First-principles data

## trimolybdenum phosphide (space group I-42m)
r2SCAN meta-GGA results
ρa(300 K): 170 uOhm cm
electrical resistivity along the c axis at 300 K: 120 uOhm cm

## zirconium tin carbide MAX phase
r2SCAN meta-GGA results
ρa(300 K): 14 uOhm cm
electrical resistivity along the c axis at 300 K: 30 uOhm cm

## YNiB4 (space group I4/mmm)
r2SCAN meta-GGA results
ρa(300 K): 35 uOhm cm
electrical resistivity along the c axis at 300 K: 30 uOhm cm

## Ni2PdSb6 (space group P-31m)
PBEsol+SOC results
ρa(300 K): 24 uOhm cm
electrical resistivity along the c axis at 300 K: 18 uOhm cm

## MnFeNi6 (space group P4/mmm)
DFT (PBEsol) results
ρa(300 K): 3.0 uOhm cm
electrical resistivity along the c axis at 300 K: 3.1 uOhm cm

## Ta3AlC2 (space group P63/mmc)
r2SCAN meta-GGA results
ρa(300 K): 23 uOhm cm
electrical resistivity along the c axis at 300 K: 35 uOhm cm

## CaAg (space group Cmcm)
r2SCAN meta-GGA results
ρa(300 K): 15 uOhm cm
b-axis resistivity at 300 K: 14 uOhm cm
electrical resistivity along the c axis at 300 K: 7.5 uOhm cm

## Sr2Pd3Ag (space group R-3m)
r2SCAN meta-GGA results
ρa(300 K): 14 uOhm cm
electrical resistivity along the c axis at 300 K: 11 uOhm cm

## Ti3Mn2Pt (space group P4/mmm)
PBEsol+SOC results
ρa(300 K): 20 uOhm cm
electrical resistivity along the c axis at 300 K: 32 uOhm cm